Ti0.7Mn2.3AlC (space group Pm-3m), random alloy / r2SCAN / formation energy -0.28 eV per atom
LaAu4Ag (space group F-43m) / WC (remark: doubtful: it includes the strain energy of another functional's geometry) / formation energy -0.45 eV per atom
orthorhombic BaCaMgTe₃ (barium calcium magnesium telluride) (space group Cmcm) / optB88-vdW (remark: doubtful: it includes the strain energy of another functional's geometry) / formation energy -1.52 eV per atom
monoclinic Zr₂Te₃SeCl₄ (space group Cm) / r²SCAN+D3(BJ) / formation energy -1.43 eV per atom
hexagonal intermetallic Ni₂Al (space group P6̄2m) / r2SCAN / formation energy -0.40 eV per atom
monoclinic CsInSb₄ (cesium indium antimonide) (space group C2/c) / r²SCAN+rVV10 / formation energy -0.29 eV per atom
Cs2ZnTe2 (space group Ibam) / HSE06 / formation energy -1.04 eV per atom
NaSrAlH6 (space group F-43m) / HSE06 (remark: doubtful: it includes the strain energy of another functional's geometry) / formation energy -0.34 eV per atom
tetragonal intermetallic UPd₅Al₂ (space group I4/mmm) / r2SCAN / formation energy -0.79 eV per atom
hexagonal SrFe₂O₆ (strontium iron oxide) (space group P6₃/mcm) / r2SCAN (remark: not the ground state) / formation energy -1.75 eV per atom
tetragonal GaAl₄NAs₄ (space group I4̄) / r2SCAN / formation energy -0.68 eV per atom
monoclinic NaLiPb₂S₃ (sodium lithium lead sulfide) (space group Cm) / PBEsol / formation energy -0.79 eV per atom
rhombohedral ordered Ga₀.₄Al₀.₆P (space group R3m) / SG4 / formation energy -0.45 eV per atom
CdZn3S3Se (space group R3m) / r²SCAN+rVV10 / formation energy -0.91 eV per atom
cubic TiSe₂ (titanium selenide) (space group Fd3̄m) / MS0 / formation energy -1.18 eV per atom
Heusler SnMnRh₂ (space group Fm3̄m) / revPBE / formation energy -0.44 eV per atom
triclinic K₃Tl₂US₆ (potassium thallium uranium sulfide) (space group P1̄) / r²SCAN+rVV10 / formation energy -1.16 eV per atom
orthorhombic Ga₂BaTe₂Se₂ (space group Cccm) / r²SCAN+rVV10 / formation energy -1.08 eV per atom
hexagonal SrN₃F (space group P6̄m2) / PBE0 / formation energy -1.24 eV per atom
Nb2Fe5SiB2 (space group P4/mbm) / r2SCAN / formation energy -0.30 eV per atom
rhombohedral K₃Ag₃Sb₂ (potassium silver antimonide) (space group R3̄m) / r²SCAN+rVV10 / formation energy -0.40 eV per atom
rhombohedral Cu₁₄Zn₉Si₃ (copper zinc silicide) (space group R3m) / r2SCAN / formation energy -0.07 eV per atom
hexagonal intermetallic LaNi₂Ga₉ (space group P6/mmm) / r2SCAN / formation energy -0.30 eV per atom
triclinic Hf₂ON₂ (space group P1) / r2SCAN / formation energy -2.47 eV per atom
tetragonal Fr₄RbBr₄ (francium rubidium bromide) (space group I4/m) / r²SCAN+rVV10 / formation energy -1.70 eV per atom
cubic intermetallic Mn₂CoAl (space group F4̄3m) / r2SCAN / formation energy -0.29 eV per atom
tetragonal IrLaSiP (space group P4/nmm) / PET-OMat-S (machine-learned potential) / formation energy -1.19 eV per atom
cubic Gd₂Ru₂O₇ (gadolinium ruthenium oxide) (space group Fd3̄m) / r2SCAN / formation energy -2.40 eV per atom
monoclinic LaY₂NpO₈ (lanthanum yttrium neptunium oxide) (space group P2/m) / r2SCAN / formation energy -3.42 eV per atom
Sr6Mg7H26 (space group C2/m) / r2SCAN / formation energy -0.47 eV per atom
ScTi3CoPd11 (space group Amm2) / r2SCAN / formation energy -0.66 eV per atom
Cd6ZnSb2Te4 (space group P21/c) / r²SCAN+rVV10 / formation energy -0.33 eV per atom